First-principles data

Ba2WMoO8 (space group I-4) by r2SCAN -> net moment per formula unit 0.00 μB
Ba₃Am₂O₇ (space group I4/mmm) by r2SCAN -> total magnetic moment per formula unit 0.00 Bohr magnetons
Ag₃TaS₄ (space group I4̄2m) by r²SCAN+rVV10 -> total magnetic moment 0.00 μB/formula unit
Ti₃Sn (space group Fm3̄m) by r2SCAN -> total magnetization 1.94 μB per formula unit
V3RhH (space group Pm-3m) by r²SCAN+rVV10 -> total spin moment 1.02 μB/formula unit
CrRhCl6 (space group R3) by r²SCAN+U+rVV10 -> total spin moment 3.00 μB/formula unit
La₃Au₃Bi₂Sb₂ (space group I2₁3) by HSE06 -> total magnetic moment per formula unit 0.00 Bohr magnetons
Ba2FeS4 (space group Pnma) by r²SCAN+rVV10 -> total magnetic moment per formula unit 0.00 Bohr magnetons
Rb₂PtBrCl₃ (space group Amm2) by HSEsol -> total magnetic moment per formula unit 0.00 μB
YNiO3 (space group Pm-3m) by PBE+U -> total magnetic moment 1.0 μB/formula unit
CeB₆ (space group Pm3̄m) by PBEsol (remark: other calculations of this phase find no net moment) -> net moment per formula unit 0.58 μB
Ag₂MgSiSe₃S (space group P1) by r2SCAN -> net moment 0.00 μB/formula unit
MgTiNb₂ (space group Ibam) by r2SCAN (remark: the magnetic order is undecided) -> net moment per formula unit 0.00 μB
Co₂Pt (space group Pnma) by HSE03 (remark: doubtful: the cells may be in different spin or electronic states, so their differences needn't come from the stated change) -> net magnetic moment 4.5 μB per formula unit
K4MnSbCl3 (space group P4/nmm) by PBE -> net moment 0.00 μB/formula unit
Gd₂Au₂In (space group P4/mbm) by HSE12s -> magnetic moment 14.96 μB/formula unit
Tl2BiInO4 (space group C2/c) by r²SCAN+rVV10 -> total magnetization 0.00 μB per formula unit
MnPt₂Co₃ (space group C2/m) by HSE06 (remark: another spin order may be lower) -> total magnetization 11.11 μB per formula unit
Ag₂InGaO₄ (space group P3̄m1) by r²SCANh -> net moment per formula unit 0.00 μB
Li2Ga2TiGeO8 (space group P212121) by r2SCAN -> total magnetic moment 0.00 μB/formula unit
pyrite CuS₂ by r2SCAN -> net magnetic moment 0.00 μB per formula unit
RuAlO₄ (space group P2₁/c) by HSE06 (remark: doubtful: a missing or small moment may come from starting with too little spin, or none; other calculations of this phase find no net moment) -> total spin moment per formula unit 1.00 μB
Ce2Ni2Sn (space group Immm) by PBEsol -> magnetic moment 0.57 μB/formula unit
CrMoCN (space group P3m1) by r2SCAN (remark: another spin order may be lower) -> total magnetization 0.97 μB per formula unit
Sc₅Se₅S₂ (space group C2/m) by r2SCAN -> total spin moment 0.00 μB per formula unit
MoCo₉ (space group P6̄m2) by revPBE (remark: another spin order may be lower) -> total spin moment 13.44 μB per formula unit
Zn₆Pd₃O₆(BO₃)₂ (space group Cmmm) by HSE06 -> total magnetic moment 0.00 μB per formula unit
Cs3SrAs2O6 (space group P-3m1) by r2SCAN -> total spin moment per formula unit 1.00 μB
MnNi₆Ir (space group P4/mmm) by r2SCAN -> total magnetic moment per formula unit 9.8 Bohr magnetons
Eu3O4Br (space group Cmcm) by PBE -> magnetic moment 18.0 μB per formula unit
TlPrTe2 (space group R-3m) by r²SCAN+rVV10 (remark: 4f moments left out) -> magnetic moment 0.00 μB/formula unit
TiVCo₂P₂ (space group P4̄m2) by PBEsol (remark: another spin order may be lower) -> magnetic moment 0.92 μB/formula unit